First-principles data

At the r2SCAN meta-GGA level, Cs2RbCrF6 (#225) shows a volume of the unit cell of 770.8 Å³ and a number of formula units Z of 4.
According to DFT (PBEsol), ordered Mg0.25Cd0.75Te (#215) has a conventional cell volume of 272.0 Å³, a number of atoms in the cell of 8 and a volume per atom of 34.00 Å³.
At the r2SCAN meta-GGA level, CaMn4Fe3O12 (#204) shows a volume of the unit cell (Z = 2) of 389.2 Å³ and a volume per atom of 9.730 Å³.
At the DFT (PBEsol) level, YNi2B2C (I4/mmm) shows a volume of the unit cell (Z = 2) of 126.7 Å³.
At the r2SCAN meta-GGA level, ReOs3 (P63/mmc) shows a cell volume of 113.2 Å³ and a number of formula units Z of 2.
According to r2SCAN meta-GGA, LuTaN2O (Fmm2) has a unit-cell volume of 488.1 Å³, a number of atoms in the cell of 40 and a volume per atom of 12.20 Å³.
At the r2SCAN meta-GGA level, MgLaLuO4 (#107) shows a volume of the unit cell of 175.7 Å³, a number of atoms in the cell of 14 and a volume per atom of 12.55 Å³.
At the r2SCAN meta-GGA level, ThRhP (#194) shows a unit-cell volume of 118.3 Å³ and a number of atoms in the cell of 6.
At the r2SCAN meta-GGA level, Si26C27P (#216) shows a unit cell volume of 2220 Å³ and a number of atoms in the cell of 216.
At the r2SCAN meta-GGA level, NaLiPtSn (F-43m) shows a unit cell volume of 281.1 Å³, a number of formula units Z of 4 and a volume per atom of 17.57 Å³.
At the r2SCAN meta-GGA level, Zr3PtNi2Zn3 (#189) shows a unit cell volume of 145.0 Å³ and a number of atoms in the cell of 9.
According to r2SCAN meta-GGA, Zr2TiCu3 (#194) has a unit-cell volume (12 atoms) of 191.8 Å³.
According to r2SCAN meta-GGA, CoRhSe4 (#14) has a unit cell volume (Z = 2) of 214.7 Å³.
At the r2SCAN meta-GGA level, WC-type MoN (P-6m2) shows a cell volume V (Z = 1) of 20.23 Å³.
According to HSE06 hybrid DFT, TiNb5NiPt (#25) has a cell volume (Z = 1) of 131.1 Å³.
According to DFT (PBEsol), Pd13Si2 (P-1) has a unit cell volume of 214.6 Å³ and a number of formula units Z of 1.
At the r2SCAN meta-GGA level, Sn5SSe3Te (I4mm) shows a volume of the conventional unit cell of 566.4 Å³ and a number of formula units Z of 2.
At the DFT-LDA level, Pb4GeSn3 (#3) shows a cell volume V of 268.3 Å³, a number of formula units Z of 1 and a volume per atom of 33.54 Å³.
According to r²SCAN+U+rVV10, Tl2VI4Cl2 (#12) has a unit cell volume (18 atoms) of 587.2 Å³ and a volume per atom of 32.62 Å³.
At the PET-MAD-S 1.6 (machine-learned potential) level, In3PAsBi (#44) shows a volume of the unit cell of 365.3 Å³, a number of atoms in the cell of 12 and a volume per atom of 30.44 Å³.
According to r2SCAN meta-GGA, W9Re (#2) has a conventional cell volume of 157.9 Å³ and a number of formula units Z of 1.
At the r2SCAN meta-GGA level, Re2O5 (#191) shows a unit cell volume of 135.5 Å³ and a number of atoms in the cell of 7.
According to r2SCAN meta-GGA, Cr6AgSe8 (R-3) has a volume of the conventional unit cell (hexagonal axes, 45 atoms) of 824.8 Å³.
At the r²SCAN+D3 level, Cl (#64) shows a unit cell volume of 210.9 Å³, a number of atoms in the cell of 8 and a volume per atom of 26.36 Å³.
At the r2SCAN meta-GGA level, TaBeB (#187) shows a unit-cell volume (3 atoms) of 29.61 Å³ and a volume per atom of 9.870 Å³.
At the HSE12 level, BaAuGe3 (#107) shows a volume of the unit cell of 225.1 Å³, a number of formula units Z of 2 and a volume per atom of 22.51 Å³.
At the DFT-LDA level, GeH2Br2 (#12) (remark: doubtful: it relaxed to a cell whose proportions differ from the given one's by over 8%) shows a cell volume V (10 atoms) of 209.3 Å³.
According to PET-OMat-S+D3(BJ) (machine-learned potential), In4SeS3 (Pm) has a unit cell volume (8 atoms) of 190.0 Å³.
At the BEEF-vdW level, Ag2CO3 (#11) shows a volume of the unit cell (Z = 2) of 168.7 Å³.
At the r2SCAN meta-GGA level, Rb2HOCl (#11) shows a unit cell volume of 241.9 Å³, a number of formula units Z of 2 and a volume per atom of 24.19 Å³.
According to PBE+D3, Na3OBr (#221) has a unit cell volume of 95.25 Å³, a number of atoms in the cell of 5 and a volume per atom of 19.05 Å³.
According to r2SCAN meta-GGA, Co3Se8 (R-3) has a unit cell volume (hexagonal axes) of 598.6 Å³, a number of formula units Z of 3 and a volume per atom of 18.14 Å³.